| compound | symmetry | method | result |
|---|---|---|---|
| SnSi2O6 | C222 | DFT-r2SCAN | unit-cell volume 290.1 Å³; number of formula units Z 2 |
| NaBaBi | P-62m | DFT-PBEsol | unit cell volume (9 atoms) 323.8 Å³ |
| Ag2Ba2Se3 | R-3m | DFT-PBE | unit cell volume (hexagonal axes) 619.5 Å³; number of formula units Z 3 |
| silicon disulfide | Pa-3 | DFT (LDA) | cell volume (Z = 4) 182.3 Å³ |
| MnGa2 | I4/mmm | DFT-r2SCAN | unit cell volume (6 atoms) 90.36 Å³ |
| CsBaCl3 | P4/mbm | DFT-HSE06 | cell volume (10 atoms) 407.1 Å³; volume per atom 40.71 Å³ |
| Zr3Sb | Pmmn | DFT-PBEsol | cell volume V (8 atoms) 171.3 Å³; volume per atom 21.41 Å³ |
| IrGe | Pnma | DFT (LDA) | conventional cell volume (8 atoms) 121.2 Å³; volume per atom 15.15 Å³ |
| ZnIrF6 | R-3 | r2SCAN+rVV10 | volume of the unit cell (hexagonal axes, Z = 3) 287.7 Å³ |
| wurtzite magnesium telluride | - | RPBE | volume of the conventional unit cell 142.2 Å³; number of atoms in the cell 4; volume per atom 35.56 Å³ |
| Ni3PtSi4 | Pm | PET-OMat-S (machine-learned potential) | unit cell volume (8 atoms) 103.7 Å³ |
| SrAgSi3 | Fmm2 | DFT-PBEsol | cell volume V 384.5 Å³; number of atoms in the cell 20; volume per atom 19.23 Å³ |
| Ta5WMn4 | P4/mmm | DFT-PBEsol | conventional cell volume (Z = 1) 145.1 Å³ |
| orthorhombic barium plutonate | - | DFT-r2SCAN | unit cell volume 337.0 Å³; number of atoms in the cell 20 |
| LiP3H2 | Pc | DFT-r2SCAN | volume of the conventional unit cell (12 atoms) 206.4 Å³ |
| InGaSe3 | R-3 | PBE+D3(BJ) | unit cell volume (hexagonal axes, Z = 6) 715.1 Å³; volume per atom 23.84 Å³ |
| NbMoN2 | P3m1 | DFT-r2SCAN | cell volume (8 atoms) 83.23 Å³ |
| TaNb2MoW12 | Fmmm | DFT-r2SCAN | cell volume (64 atoms) 1037 Å³ |
| GeSb2Se2Te2 | R-3m | DFT-PBEsol | unit cell volume (hexagonal axes) 546.4 Å³; number of atoms in the cell 21 |
| BaSn2Te3 | P-3m1 | r2SCAN+rVV10 | cell volume V (Z = 1) 213.5 Å³; volume per atom 35.59 Å³ |
| Cd2HgZnTeSe2S | Pm | SevenNet-l3i5 (machine-learned potential) | unit cell volume 230.8 Å³; number of formula units Z 1 |
| Rb2TeBr5Cl | I4mm | DFT-r2SCAN | conventional cell volume 628.6 Å³; number of atoms in the cell 18; volume per atom 34.92 Å³ |
| Ca4TeO3 | Pm-3m | DFT-r2SCAN | unit cell volume (Z = 1) 158.1 Å³; volume per atom 19.76 Å³ |
| Ge4SiC | P3m1 | DFT-r2SCAN | unit cell volume (6 atoms) 111.1 Å³ |